Calculations on Hg1 S1 (R3m, No. 160) with LDA yield a cell volume (hexagonal axes) of 746.3 Å³ and a number of atoms in the cell of 30.

With r2SCAN, we obtain for La1 Ni2 Si1 (Cmcm, No. 63) a unit cell volume of 274.9 Å³, a number of atoms in the cell of 16 and a volume per atom of 17.18 Å³.

Calculations on Ga1 O5 P1 Zn1 (Pnnm, No. 58) with r2SCAN yield a unit cell volume (Z = 4) of 385.6 Å³.

With r²SCAN+rVV10, we obtain for LaMg8Sb6 (R-3) a unit cell volume (hexagonal axes) of 1227 Å³ and a number of atoms in the cell of 45.

Calculations on Ag2 Rb2 Te4 U1 (C2/m, No. 12) with r²SCAN+rVV10 yield a unit cell volume (18 atoms) of 595.6 Å³.

Calculations on Co2 Si10 Sr11 (C2/m, No. 12) with PBE yield a unit-cell volume of 1219 Å³ and a number of formula units Z of 2.

With r2SCAN, we obtain for Ag1 Ba2 O4 Sc1 (P4/mmm, No. 123) a unit cell volume of 142.9 Å³ and a number of atoms in the cell of 8.

With HSE06, we obtain for C1 N2 V6 (P312, No. 149) a cell volume of 91.96 Å³ and a number of atoms in the cell of 9.